Simulation summary

Crystal  Symmetry  Case  Functional  Remark  Result
Mg2Sc3Ni2  Cmmm  -  DFT-r2SCAN  -  mean atomic volume 19.5 A^3/atom
CsEuBr3  Pnma  (100) surface, ending in 2 Br over Cs, from the bulk band edges  r2SCAN+rVV10  -  E_vac − E_VBM 3.74 eV
Mo2V3Nb2  R-3m, #166  -  DFT-r2SCAN  -  bare plasma frequency ω_pl 3.97 eV; √⟨v_F²⟩ 3.10 ×10⁵ m/s; ρλ 10.9 ×10⁻¹⁶ Ω m²; smallest intraband plasma frequency 3.93 eV; ω_p,max 4.05 eV; ρλ along the most favorable axis 10.6 ×10⁻¹⁶ Ω m²
GaZnON  Pmc21, #26  -  DFT-r2SCAN  -  maximum squared thickness-shear coupling factor 5.7 %; maximum e_31,f 0.85 C/m²; maximum piezoelectric energy-harvesting figure of merit (FOM) 8.0 GPa
Fd-3m LaRh2(111) on P-3m1 Ge2As2Te5(0001)  -  -  r2SCAN+rVV10  -  shortest interfacial contact distance 2.47 Å; interfacial dipole -1.24 eV
Ti4CdCu3O12  Im-3, #204  -  DFT-HSE06  -  ε_inf 6.01; refraction index 2.45; optical anisotropy Δn 0.000; sub-bandgap reflectance 0.177; α_e 30.1 Å³ per formula unit
Mn(SO4)2·2H2O  P-1  -  r2SCAN+U+rVV10  -  mean atomic volume 9.8 A^3/atom
UBi3Na3S8  R-3m, #166  -  r2SCAN+rVV10  -  average Bader charge of Na 0.86 e; average Bader charge of Bi 1.39 e; average Bader charge of U 2.10 e; average Bader charge of S -1.11 e
ZnRu2Nb  Fm-3m, #225  -  DFT-r2SCAN  -  R at λ = 450 nm 59 %; R at λ = 550 nm 56 %; R at λ = 633 nm 53 %; R at λ = 650 nm 53 %
BaSr4Au2O8  I4/mmm  V on Sr's site, in the growth that favours it most  r2SCAN with HSE06 band edges  -  defect formation enthalpy with the Fermi energy at midgap 5.26 eV
NaAlNbP3O12  R3c, #161  -  DFT-r2SCAN  -  E_form -2.69 eV atom⁻¹
MFM-300(V(IV)) (C16H6O10V2)  -  -  r2SCAN+rVV10  -  vanadium 3d occupation number per atom 3.0; normalized first moment of the occupied V 3d projected density of states about the VBM -3.85 eV; hydrogen 1s occupation number per atom 0.6; normalized first moment of the occupied H 1s projected density of states about the VBM -6.40 eV; carbon 2p occupation number per atom 2.4; normalized first moment of the occupied C 2p projected density of states about the VBM -5.74 eV
Al2NiTi  P4/mmm, #123  -  DFT-r2SCAN  -  interband imaginary permittivity ε″ at 0.5 eV 46; interband imaginary permittivity ε″ at 0.75 eV 64; interband imaginary permittivity ε″ at 1 eV 39; interband imaginary permittivity ε″ at 1.25 eV 29; interband imaginary permittivity ε″ at 1.5 eV 21; interband imaginary permittivity ε″ at 2 eV 17
C10H9N3  P-1  -  DFT-HSE06  -  calculated bandgap 3.45 eV
Al3PtNb2  Cmmm, #65  biaxially strained by +2% in the (001) plane  DFT-HSE06  -  lowest zone-centre optic mode frequency (negative when imaginary) 51.87 cm⁻¹
Ag2Zr  I4/mmm, #139  -  DFT-r2SCAN  -  interband imaginary permittivity ε″ at 3 eV 8.7; interband imaginary permittivity ε″ at 5 eV 9.3
a-Zr0.3333O0.6667  -  Nb dopant on a Zr site  DFT-HSE06  this method failed its lab check; a learned potential made the glass  standard deviation of the (+1/0) trap level above E_V among sites 0.16 eV; standard deviation of the (0/-1) trap level above E_V among sites 0.26 eV
Mg4Zr4Pd7Pt  Cm  -  DFT-HSE06  -  mean atomic volume 17.8 A^3/atom
PdSr3P4  Immm, #71  -  DFT-r2SCAN  -  shortest P–P distance 2.24 Å; minimum Pd–P interatomic distance 2.43 Å; minimum Sr–P interatomic distance 3.06 Å
TiMn3Se6  R3, #146  -  DFT-HSE06  -  calculated band gap in one spin channel 1.68 eV
NH4OCN  P4/nmm  -  r2SCAN+SOC  -  hole-band spin splitting 0.00 meV; valence-band spin-splitting constant 0.00 eV Å; spin splitting of the conduction band 0.00 meV; conduction band spin splitting parameter α_c 0.00 eV Å
C17H16O3  P21, #4  -  r2SCAN+rVV10  -  energy above hull (E_hull) 211 meV atom⁻¹; cohesive energy 5.06 eV atom⁻¹; density 1.37 g cm⁻³
AlSr3SbO7  I4mm, #107  -  DFT-r2SCAN  -  energy above hull (E_hull) 50 meV atom⁻¹; cohesive energy 5.39 eV atom⁻¹; density 5.52 g cm⁻³; formation energy per atom including spin-orbit coupling -2.770 eV atom⁻¹
Sc2PdZn3  Fmmm  -  DFT-r2SCAN  -  average Bader charge of Sc 1.54 e; average Bader charge of Pd -1.36 e; average Bader charge of Zn -0.58 e
RuIr2NiAl4  P4mm  (110) surface, 6.3 Å film  BLYP  -  WF 4.35 eV
UKRbCl6  P-31c, #163  -  r2SCAN+U  -  net magnetization 0.22 μB per atom
Co5Pt2Fe7  P4/mmm, #123  -  MS-B86bl  -  density of states N(E) averaged over approximately E_F ± 0.4 eV 0.610 states/eV per atom; spin polarisation in the vicinity of the Fermi level -52.31 %; maximum site-projected spin moment 2.995 μ_B
ScSr2HO3  P4/nmm, #129  -  r2SCAN shifted to the HSE06 gap  -  direct absorption onset at α = 1 μm⁻¹ 5.16 eV; calculated optical absorption onset relative to E_g 0.33 eV; direct absorption onset at α = 10 μm⁻¹ 5.72 eV; absorption coefficient at 589 nm from direct transitions 0.00 per μm; photovoltaic efficiency limit of a 0.5 μm film from direct optical transitions 0.0 %
Ti2N (110) [P42/mnm]/BaS3 (100) [P-421m] stack  -  -  r2SCAN+rVV10  this method failed a lab check: work of separation  ideal work of separation (W_sep) 5.12 J m-2
AlGa12Mg3  P4/mmm, #123  -  DFT-r2SCAN  -  partial DOS of Ga 4s states at E_F per eV and Ga atom 0.10; partial DOS of Ga 4p states at E_F per eV and Ga atom 0.26; partial DOS of Al 3p states at E_F per eV and Al atom 0.18
Pd2SrGeSi  P4/nmm, #129  -  DFT-r2SCAN  -  unscreened Drude plasma frequency ħω_p 5.07 eV; smallest principal value of unscreened ħω_p 3.25 eV; first (lowest) plasmon energy 13.05 eV; LSPR quality factor −ε′/ε″ (λ = 633 nm) 1.2; total solar absorptance of an opaque surface 30 %; visible light transmittance of a 10 nm film 42 %
Cu4MgSc2La  R-3m, #166  -  DFT-r2SCAN  -  interband imaginary permittivity ε″ at 3 eV 8.8; interband imaginary permittivity ε″ at 5 eV 7.2